## MgIn2Se2S2 in C2
r²SCAN results
G_H: 16.88 GPa
Young's modulus E in the Hill approximation: 43.41 GPa
Poisson's ratio (Hill): 0.286
longitudinal wave velocity of the polycrystalline aggregate: 3.671 km s⁻¹
transverse acoustic velocity v_T in polycrystalline form: 2.010 km s⁻¹

## Cu2MgSiSe4 (010) grown on BaSnO3 (100)
r2SCAN+rVV10 with HSE06 band edges results
barrier height for holes going from Cu2MgSiSe4 to BaSnO3: 1.55 eV
barrier height for electrons going from BaSnO3 to Cu2MgSiSe4: 1.08 eV

## Mo3VS8 in P-6m2, under 1.5 GPa pressure
rev-vdW-DF2+SOC results
average DOS within approximately ±0.4 eV of the Fermi level: 0.186 states/eV per atom
largest atomic spin magnetic moment: 0.565 Bohr magnetons
max. abs. orbital moment on a single atom: 0.001 Bohr magnetons

## HfS in P63mc
HSE06 results
remark: doubtful: it includes the strain energy of another functional's geometry
energy relative to the P-6m2 phase: 588.2 meV/atom

## BiIn3Te4 in Immm
r2SCAN+rVV10 results
volume-normalized absorption cross section of a small nanosphere in water (400–700 nm): 13 μm²/μm³
volume-normalized absorption cross section of a small nanosphere in water (700–1350 nm): 7.2 μm²/μm³

## Cs2RbMn3Cl9 in R-3m
r2SCAN + spin-orbit coupling results
MCA constant: -0.11 MJ/m³
magnetic anisotropy ΔE: -0.091 meV per magnetic atom

## NaZnF3 in Pnma, electrons
HSE06 + spin-orbit coupling results
Seebeck coefficient α for a doping density of 1e+18/cm³ at 600 K: -493 μV/K
Seebeck coefficient α for a doping density of 1e+19/cm³ at 600 K: -298 μV/K
Seebeck coefficient α for a doping density of 1e+20/cm³ at 600 K: -124 μV/K

## Y3Te4 in I4/mmm
r2SCAN+rVV10 results
average atomic basin volume of yttrium from Bader analysis: 16.6 Å3
average atomic basin volume of tellurium from Bader analysis: 44.2 Å3